Simulation summary

## La2TaIr3 (R-3m)
r2SCAN results
field gradient Vzz (La): 9.48 ×10²¹ V/m²
field gradient's asymmetry (La): 0.00
quadrupole coupling size (La): 47.2 MHz
highest NQR line (La): 10.1 MHz
field gradient Vzz (Ta): -27.4 ×10²¹ V/m²
field gradient's asymmetry (Ta): 0.00

## C12H26Br2N2O2 (P-1)
r²SCAN+rVV10 results
bulk over shear modulus: 1.93
longitudinal sound speed: 3.59 km/s
transverse sound speed: 1.99 km/s
mean sound speed: 2.21 km/s
Debye temperature: 321 K
minimum lattice thermal conductivity: 1.0 W/(m K)

## C8H9F8N4NiP (P4/nmm)
r²SCAN+rVV10 shifted to the HSE06 gap results
refractive index at 589 nm (across c): 1.65
refractive index at 589 nm (along c): 1.73

## Ba2Zn3 (R-3m), at the lattice parameters of Ba2Au3
PBEsol results
resistivity times mean free path, ρλ (along c): 33.85 10⁻¹⁶ Ω m²

## La4AgSnO (Cmcm)
r2SCAN results
states at Fermi level with spin-orbit coupling: 0.49 per eV per atom

## Ta8W2Mo (C2/m)
r2SCAN results
field gradient Vzz (W): -1.91 ×10²¹ V/m²
field gradient's asymmetry (W): 0.67
field gradient Vzz (Mo): 0.61 ×10²¹ V/m²
field gradient's asymmetry (Mo): 0.29
quadrupole coupling size (Mo): 0.323 MHz
highest NQR line (Mo): 0.095 MHz

## YTiB4 (P6/mmm)
r2SCAN results
field gradient Vzz (B): 0.35 ×10²¹ V/m²
field gradient's asymmetry (B): 0.00
quadrupole coupling size (B): 0.342 MHz
highest NQR line (B): 0.171 MHz

## K2BaCuN6O12 (Fmmm), v_O^0 center (site 3 of 3), supercell size: 44 atoms
r²SCANh results
calculated widest gap near the Fermi level: 1.662 eV
calculated gap between filled and empty levels: 1.662 eV
net spin moment of the cell: 0.000 μB
largest spin moment on one atom: 0.624 μB